| compound | space group | case | functional | result |
|---|---|---|---|---|
| Na$_{2}$Pd$_{5}$AuHg$_{10}$ | Immm, orthorhombic | element: Na | a learned potential, harmonic, on a structure that the potential relaxed and DFT didn't | ω$_{upper}$/ω$_{lower}$ of the lowest phonon gap (MLIP, 1 if none) 1; MLIP zero-point energy E$_{ZPE}$ 17.4 meV per atom; MLIP vibrational entropy S$_{vib}$ at 298 K 893 J/(mol K); MLIP-predicted mean sodium phonon frequency 84 cm⁻¹; rms displacement of Na along one axis at 298 K from a machine-learned potential 0.268 angstrom |
| MnWO4(SeO3) | P21/c | - | PET-OMat, harmonic, on a structure that the potential relaxed and DFT didn't | ω$_{upper}$/ω$_{lower}$ of the lowest phonon gap (MLIP, 1 if none) 1.03; MLIP zero-point energy E$_{ZPE}$ 70.6 meV per atom; MLIP vibrational entropy S$_{vib}$ at 298 K 185 J/(mol K) |